Calculated properties

When a (010)-oriented orthorhombic ordered In0.75Al0.25N surface (Pmn2_1, no. 31) (against: water) is calculated with band alignment (HSE06, as a correction to r²SCAN), the CBM energy above the H⁺/H₂ level at pH 7 (HSE06) is -0.12 eV, the HSE06 driving force for water oxidation at pH 7 is 0.55 eV and the limiting driving force for water splitting at pH 7 (HSE06) is -0.12 eV.